DFT-r2SCAN predicts that ThRhGa [P-62m] has a total spin moment per formula unit of 0.00 μB.
r²SCAN+rVV10 predicts that orthorhombic CdBeTe2 [Pna2_1, No. 33] has a total spin moment per formula unit of 0.00 μB.
DFT-r2SCAN gives tetragonal Ni12Ag3Sn [P4/mmm, No. 123] (remark: another spin order may be lower) a total spin moment per formula unit of 5.74 μB.
DFT-r2SCAN predicts that cubic GaPa4Se3 [Pm-3m, No. 221] has a total spin moment per formula unit of 1.57 μB.
r²SCAN+rVV10 gives triclinic C18H24CuN6O10 [P-1, No. 2] a total spin moment per formula unit of 1.00 μB.
DFT-r2SCAN predicts that orthorhombic Ca2Ag3In5 [Cmc2_1, No. 36] has a total spin moment per formula unit of 0.00 μB.
DFT-r2SCAN gives cubic RhAg7 [Fm-3m, No. 225] a total spin moment per formula unit of 0.00 μB.
r²SCAN+U predicts that Lu3Ga3Cr2O12 [Ia-3d] has a total spin moment per formula unit of 0.00 μB.